intermetallic Au5In (P4/mmm, No. 123)
functional: AM05
remark: doubtful: it includes the strain energy of another functional's geometry
energy relative to the R32 phase: 38.79 meV atom⁻¹